Computed values

Q: What does r2SCAN give for Ag2NbZn3 (No. 123)?
A: The spectral width of the hyperbolic regime is 0.00 eV and the mean interband ε″ (800–2500 nm) is 35.

Task: estimate the r2SCAN result for AuSnZn2 (No. 8).
Answer: spectral width of the hyperbolic regime 0.00 eV and mean interband ε″ (800–2500 nm) 51

Task: estimate the r2SCAN result for Pd15SbSn4 (No. 123).
Answer: spectral width of the hyperbolic regime 0.00 eV and mean interband ε″ (800–2500 nm) 47

Q: What does r2SCAN give for Al3Au8Sr3 (No. 12)?
A: The spectral width of the hyperbolic regime is 0.00 eV and the mean interband ε″ (800–2500 nm) is 46.

Task: estimate the r2SCAN result for Ag3Ga2Zn3 (No. 12).
Answer: spectral width of the hyperbolic regime 0.00 eV and mean interband ε″ (800–2500 nm) 73

Task: estimate the r2SCAN result for Au2SbZn (No. 12).
Answer: spectral width of the hyperbolic regime 0.00 eV and mean interband ε″ (800–2500 nm) 54

Q: What does r2SCAN give for Sr2IrCuGa4 (Amm2)?
A: The spectral width of the hyperbolic regime is 0.00 eV and the mean interband ε″ (800–2500 nm) is 38.

Q: What does r2SCAN give for AgNi2Te3 (No. 164)?
A: The spectral width of the hyperbolic regime is 0.00 eV and the mean interband ε″ (800–2500 nm) is 31.

Q: What does r2SCAN give for Y2Ru3Ge (R-3m)?
A: The spectral width of the hyperbolic regime is 0.00 eV and the mean interband ε″ (800–2500 nm) is 58.

Task: estimate the r2SCAN result for SrZn4Ga3 (P4/mmm).
Answer: spectral width of the hyperbolic regime 0.00 eV and mean interband ε″ (800–2500 nm) 33

Task: estimate the r2SCAN result for CaPdYZn (No. 38).
Answer: spectral width of the hyperbolic regime 0.00 eV and mean interband ε″ (800–2500 nm) 48

Q: What does r2SCAN give for CaPd2Zn (No. 166)?
A: The spectral width of the hyperbolic regime is 0.21 eV and the mean interband ε″ (800–2500 nm) is 16.

Q: What does r2SCAN give for AlBa2Ni2 (No. 15)?
A: The spectral width of the hyperbolic regime is 0.00 eV and the mean interband ε″ (800–2500 nm) is 31.

Q: What does r2SCAN give for Ba2LaMg9 (No. 166)?
A: The spectral width of the hyperbolic regime is 0.00 eV and the mean interband ε″ (800–2500 nm) is 41.

Q: What does r2SCAN give for Ni9Si3Y (No. 12)?
A: The spectral width of the hyperbolic regime is 0.00 eV and the mean interband ε″ (800–2500 nm) is 52.

Q: What does r2SCAN give for AuMg4Sc5 (No. 123)?
A: The spectral width of the hyperbolic regime is 0.00 eV and the mean interband ε″ (800–2500 nm) is 23.